formula & symmetry & functional & remark & result \\
\hline
Mg$_2$Pd$_6$P & Immm & r2SCAN meta-GGA & elastically unstable & elastic constant (C44) -2.6 GPa; elastic constant (C55) -1.4 GPa; elastic constant (C66) 38.6 GPa \\
SrGa$_2$Se$_4$ & I422 & r2SCAN+rVV10 & - & elastic constant (C11) 54.3 GPa; elastic constant (C12) 24.0 GPa; elastic constant (C13) 19.4 GPa; elastic constant (C33) 102 GPa; elastic constant (C44) 24.3 GPa; elastic constant (C66) 21.3 GPa \\
C$_{12}$H$_{12}$Br$_2$CdN$_2$ & C2/c & r2SCAN+rVV10 & - & elastic constant (C46) 1.4 GPa \\
Mn(BF$_4$)F & C2/c & r2SCAN+U & - & elastic constant (C11) 81.6 GPa; elastic constant (C12) 4.6 GPa; elastic constant (C13) 38.7 GPa; elastic constant (C22) 20.9 GPa; elastic constant (C23) 10.0 GPa; elastic constant (C33) 73.9 GPa \\
Mg13Ag3 & P-6m2 & r2SCAN meta-GGA & - & elastic constant (C11) 84.5 GPa; elastic constant (C12) 34.8 GPa; elastic constant (C13) 23.7 GPa; elastic constant (C33) 107 GPa; elastic constant (C44) 31.9 GPa \\
Mg$_4$PtSn$_3$ & P4/mmm & r2SCAN meta-GGA & - & elastic constant (C11) 73.9 GPa; elastic constant (C12) 57.7 GPa; elastic constant (C13) 45.4 GPa; elastic constant (C33) 77.5 GPa; elastic constant (C44) 10.8 GPa; elastic constant (C66) 16.8 GPa \\
V6IrGa & Pm-3 & r2SCAN meta-GGA & - & elastic constant (C11) 388 GPa; elastic constant (C12) 134 GPa; elastic constant (C44) 87.1 GPa \\
K2WBr2Cl4 & I4/m & r2SCAN+U+rVV10 & - & elastic constant (C11) 35.2 GPa; elastic constant (C12) 6.1 GPa; elastic constant (C13) 11.7 GPa; elastic constant (C33) 33.2 GPa; elastic constant (C44) 7.7 GPa; elastic constant (C66) 5.6 GPa \\
Ba$_5$YO$_6$ & C2/m & r2SCAN meta-GGA & - & elastic constant (C46) 0.6 GPa \\
Nb$_3$N & Pnma & r2SCAN meta-GGA & - & elastic constant (C44) 115 GPa; elastic constant (C55) 123 GPa; elastic constant (C66) 38.4 GPa \\
RbScCr$_2$O$_8$ & C2/m & r2SCAN meta-GGA & - & elastic constant (C44) 15.4 GPa; elastic constant (C55) 8.9 GPa; elastic constant (C66) 19.0 GPa; elastic constant (C15) -7.0 GPa; elastic constant (C25) -3.5 GPa; elastic constant (C35) -1.0 GPa \\
Cu$_2$HgSnS$_4$ & Pmn2$_1$ & r2SCAN meta-GGA & - & elastic constant (C11) 105 GPa; elastic constant (C12) 56.2 GPa; elastic constant (C13) 44.7 GPa; elastic constant (C22) 103 GPa; elastic constant (C23) 45.3 GPa; elastic constant (C33) 131 GPa \\
Sr$_2$GaNbO$_6$ & Fm-3m & r2SCAN meta-GGA & - & elastic constant (C11) 302 GPa; elastic constant (C12) 119 GPa; elastic constant (C44) 109 GPa \\
MgRhSi & Pnma & r2SCAN meta-GGA & - & elastic constant (C44) 52.8 GPa; elastic constant (C55) 60.6 GPa; elastic constant (C66) 50.1 GPa \\
Y2HfZrN4 & P2/m & r2SCAN meta-GGA & - & elastic constant (C46) 15.0 GPa \\
MgCuZn & Imma & r2SCAN meta-GGA & - & elastic constant (C44) 67.6 GPa; elastic constant (C55) 65.9 GPa; elastic constant (C66) 51.1 GPa \\
Ca$_2$CuFeO$_3$Se & P4/nmm & r2SCAN meta-GGA & - & elastic constant (C11) 178 GPa; elastic constant (C12) 88.9 GPa; elastic constant (C13) 65.4 GPa; elastic constant (C33) 145 GPa; elastic constant (C44) 49.3 GPa; elastic constant (C66) 67.4 GPa \\
Cs$_3$Bi$_7$Se$_{12}$ & Cm & r2SCAN+rVV10 & - & elastic constant (C46) -2.3 GPa \\
tavorite LiFe(PO$_4$)(OH) & - & r2SCAN+U & - & elastic constant (C24) 9.1 GPa; elastic constant (C25) 6.3 GPa; elastic constant (C26) -4.1 GPa; elastic constant (C34) -3.2 GPa; elastic constant (C35) -4.8 GPa; elastic constant (C36) 2.6 GPa \\
Mg$_{11}$Mn$_2$O$_{13}$ & Immm & r2SCAN+U & - & elastic constant (C44) 139 GPa; elastic constant (C55) 95.7 GPa; elastic constant (C66) 140 GPa \\
ZrCuSi & Pnma & r2SCAN meta-GGA & - & elastic constant (C44) 121 GPa; elastic constant (C55) 98.0 GPa; elastic constant (C66) 99.8 GPa \\
TaCo$_5$Ga$_4$ & P4/mmm & r2SCAN meta-GGA & - & elastic constant (C11) 256 GPa; elastic constant (C12) 116 GPa; elastic constant (C13) 140 GPa; elastic constant (C33) 277 GPa; elastic constant (C44) 122 GPa; elastic constant (C66) 109 GPa \\
Ba$_3$Ag$_2$In & Cmmm & r2SCAN meta-GGA & - & elastic constant (C44) 14.9 GPa; elastic constant (C55) 16.2 GPa; elastic constant (C66) 11.7 GPa \\
Sm$_3$Ru$_2$Ge$_4$ & C2/m & r2SCAN meta-GGA & - & elastic constant (C44) 39.1 GPa; elastic constant (C55) 57.3 GPa; elastic constant (C66) 72.3 GPa; elastic constant (C15) 13.6 GPa; elastic constant (C25) -2.2 GPa; elastic constant (C35) -22.6 GPa \\